First-principles data

Sr2GaTaO6 (I4/m)
functional: r2SCAN meta-GGA
volume of the conventional unit cell: 245.2 Å³
number of formula units Z: 2
volume per atom: 12.26 Å³

tantalum molybdenum nitride (TaMoN2) (No. 123)
functional: DFT (PBEsol)
volume of the conventional unit cell (4 atoms): 40.73 Å³
volume per atom: 10.18 Å³

Ti3MoCN (No. 44)
functional: DFT (PBE)
volume of the conventional unit cell: 155.7 Å³
number of atoms in the cell: 12

titanium platinum germanide (TiPtGe) (No. 215)
functional: DFT (PBEsol)
volume of the conventional unit cell (Z = 4): 215.6 Å³

Sc2Ti2O7 (C2/m)
functional: DFT (PBEsol)
volume of the conventional unit cell: 286.2 Å³
number of atoms in the cell: 22

cobalt tantalum oxide (CoTa2O7) (No. 2)
functional: r2SCAN+U+rVV10
volume of the conventional unit cell (Z = 4): 438.4 Å³
volume per atom: 10.96 Å³

Nb2O5 (Pbam)
functional: DFT (PBEsol)
volume of the conventional unit cell: 241.0 Å³
number of atoms in the cell: 14

Al3GaPSb3 (No. 38)
functional: DFT (PBEsol)
volume of the conventional unit cell: 429.7 Å³
number of formula units Z: 2